{"formula": "Ni5Pt6", "sg": "P2/m", "xc": "r2SCAN meta-GGA", "E_f [eV/atom]": -0.05}
{"formula": "Ga₂Zn₂Nd", "sg": "I4/mmm", "xc": "r2SCAN meta-GGA", "average volume per atom [Å^3/atom]": 18.7}